Formula; Space group; Theory; Result
RbNaAgAs; P2_1/m; r2SCAN+rVV10; "mean Bader charge (Rb) 0.71 e; mean Bader charge (Na) 0.81 e; mean Bader charge (Ag) -0.22 e; mean Bader charge (As) -1.31 e"
Rh5In2As; Pbam; DFT-r2SCAN; "mean Bader charge (Rh) -0.34 e; mean Bader charge (In) 0.80 e; mean Bader charge (As) 0.13 e"
C13H16N4O7; P-1; r2SCAN+rVV10; "mean Bader charge (C) 0.73 e; mean Bader charge (H) 0.27 e; mean Bader charge (O) -1.23 e; mean Bader charge (N) -1.33 e"
Sr3Mg2Au3Sn; Amm2; DFT-r2SCAN; "mean Bader charge (Sr) 1.35 e; mean Bader charge (Mg) 1.32 e; mean Bader charge (Au) -1.97 e; mean Bader charge (Sn) -0.78 e"
Ca6Ag2Al; Fmmm; DFT-r2SCAN; "mean Bader charge (Ca) 1.17 e; mean Bader charge (Ag) -2.36 e; mean Bader charge (Al) -2.26 e"
Mo2O4(PO4); P2_12_12_1; r2SCAN+U; "mean Bader charge (Mo) 2.90 e; mean Bader charge (P) 3.92 e; mean Bader charge (O) -1.21 e"
SrNiPdZn; R3m; DFT-r2SCAN; "mean Bader charge (Sr) 1.36 e; mean Bader charge (Ni) -0.44 e; mean Bader charge (Pd) -0.92 e; mean Bader charge (Zn) 0.00 e"
LuZrGe4; Amm2; DFT-r2SCAN; "mean Bader charge (Lu) 1.57 e; mean Bader charge (Zr) 1.49 e; mean Bader charge (Ge) -0.76 e"
Y6SiP2Te3; C2/m; r2SCAN+rVV10; "mean Bader charge (Y) 1.74 e; mean Bader charge (Si) -2.17 e; mean Bader charge (P) -2.04 e; mean Bader charge (Te) -1.41 e"
Cs2Sn3Cl8; C2/m; r2SCAN+rVV10; "mean Bader charge (Cs) 0.88 e; mean Bader charge (Sn) 1.31 e; mean Bader charge (Cl) -0.71 e"
CsNb4Br11; Pmma; r2SCAN+rVV10; "mean Bader charge (Cs) 0.86 e; mean Bader charge (Nb) 1.37 e; mean Bader charge (Br) -0.58 e"
rossite CaV2O6·4H2O; -; DFT-r2SCAN; "mean Bader charge (Ca) 1.69 e; mean Bader charge (V) 2.27 e; mean Bader charge (O) -1.12 e; mean Bader charge (H) 0.62 e"
FeSO3·3H2O; P21/c; r2SCAN+U+rVV10; "mean Bader charge (Fe) 1.55 e; mean Bader charge (H) 0.64 e; mean Bader charge (S) 2.60 e; mean Bader charge (O) -1.33 e"
Au14InAl; Amm2; DFT-r2SCAN; "mean Bader charge (Au) -0.20 e; mean Bader charge (In) 0.98 e; mean Bader charge (Al) 1.82 e"
V2Ru5Ir; Amm2; DFT-r2SCAN; "mean Bader charge (V) 1.20 e; mean Bader charge (Ru) -0.31 e; mean Bader charge (Ir) -0.84 e"
GdRhIn; P-62m; DFT-r2SCAN; "mean Bader charge (Gd) 1.50 e; mean Bader charge (Rh) -1.44 e; mean Bader charge (In) -0.06 e"
La2AgTe4; P2_1/m; r2SCAN+rVV10; "mean Bader charge (Ag) 0.01 e; mean Bader charge (La) 1.73 e; mean Bader charge (Te) -0.87 e"
La3Y5S8; R-3m; DFT-r2SCAN; "mean Bader charge (La) 1.48 e; mean Bader charge (Y) 1.77 e; mean Bader charge (S) -1.66 e"
USn2Se4; Pbam; r2SCAN+rVV10; "mean Bader charge (U) 1.95 e; mean Bader charge (Sn) 0.92 e; mean Bader charge (Se) -0.94 e"
C11H7AuIN; P-1; r2SCAN+rVV10; "mean Bader charge (N) -1.56 e; mean Bader charge (H) 0.07 e; mean Bader charge (Au) 0.19 e; mean Bader charge (C) 0.11 e; mean Bader charge (I) -0.32 e"
Sc3TiRu4; P4/mmm; DFT-r2SCAN; "mean Bader charge (Sc) 1.47 e; mean Bader charge (Ti) 1.42 e; mean Bader charge (Ru) -1.46 e"
MgCo5MnO12; P1; r2SCAN+U+rVV10; "mean Bader charge (Mg) 1.77 e; mean Bader charge (Co) 1.60 e; mean Bader charge (Mn) 2.00 e; mean Bader charge (O) -0.98 e"
Ca2Pd2ZnGa; Ibam; DFT-r2SCAN; "mean Bader charge (Ca) 1.37 e; mean Bader charge (Pd) -1.50 e; mean Bader charge (Zn) 0.09 e; mean Bader charge (Ga) 0.18 e"
MgZnSi2O6; C2/c; DFT-r2SCAN; "mean Bader charge (Mg) 1.77 e; mean Bader charge (Zn) 1.36 e; mean Bader charge (Si) 3.33 e; mean Bader charge (O) -1.63 e"